DFT (r2SCAN) gives BaNiScS3 [No. 2] a shear modulus of 36.7 GPa, a Young's modulus of 91.9 GPa, a Poisson ratio of 0.25, a density of 4.22 g/cm³, a hydrostatic bulk modulus of 61.3 GPa and a universal anisotropy index of 0.35.
DFT (r2SCAN) gives Y2RuSn [P4/mmm] a shear modulus of 31.7 GPa, a Young's modulus of 83.9 GPa, a Poisson ratio of 0.33, a density of 7.06 g/cm³, a hydrostatic bulk modulus of 79.1 GPa and a universal anisotropy index of 1.0.
DFT (r2SCAN) predicts that RhPd8 [No. 139] has a shear modulus of 69.3 GPa, a Young's modulus of 185 GPa, a Poisson ratio of 0.34, a density of 11.8 g/cm³, a hydrostatic bulk modulus of 190 GPa and a universal anisotropy index of 0.67.
DFT (r2SCAN) gives Mg3Co3Si8 [F-43m] a shear modulus of 70.3 GPa, a Young's modulus of 178 GPa, a Poisson ratio of 0.26, a density of 3.92 g/cm³, a hydrostatic bulk modulus of 125 GPa and a universal anisotropy index of 0.11.
r²SCAN+U predicts that Ni7Ga2O10 [No. 2] has a shear modulus of 101 GPa and a Young's modulus of 257 GPa.
DFT (r2SCAN) gives CrMnB4 [P6/mmm] a shear modulus of 176 GPa, a Young's modulus of 413 GPa, a Poisson ratio of 0.17, a density of 5.28 g/cm³, a hydrostatic bulk modulus of 199 GPa and a universal anisotropy index of 0.46.
DFT (r2SCAN) predicts that Heusler Ru2MnGa [No. 225] has a shear modulus of 132 GPa and a Young's modulus of 332 GPa.
DFT (r2SCAN) gives HfV2H4 [No. 88] a shear modulus of 75.0 GPa, a Young's modulus of 198 GPa, a Poisson ratio of 0.32, a density of 8.33 g/cm³, a hydrostatic bulk modulus of 181 GPa and a universal anisotropy index of 0.13.
DFT (r2SCAN) predicts that Nb4BBi2 [No. 87] has a shear modulus of 69.4 GPa, a Young's modulus of 172 GPa, a Poisson ratio of 0.24, a density of 9.92 g/cm³, a hydrostatic bulk modulus of 107 GPa and a universal anisotropy index of 0.19.
DFT (r2SCAN) gives Ta2V3B6 [Cmmm] a shear modulus of 231 GPa, a Young's modulus of 548 GPa, a Poisson ratio of 0.19, a density of 9.18 g/cm³, a hydrostatic bulk modulus of 290 GPa and a universal anisotropy index of 0.10.
DFT (r2SCAN) gives Pr5Ru2O12 [No. 12] a shear modulus of 62.6 GPa, a Young's modulus of 165 GPa, a Poisson ratio of 0.32, a density of 6.44 g/cm³, a hydrostatic bulk modulus of 151 GPa and a universal anisotropy index of 0.16.
r²SCAN+U predicts that Cr2WF8 [P-1] has a shear modulus of 21.7 GPa, a Young's modulus of 58.7 GPa, a Poisson ratio of 0.35, a density of 5.10 g/cm³, a hydrostatic bulk modulus of 55.4 GPa and a universal anisotropy index of 7.8.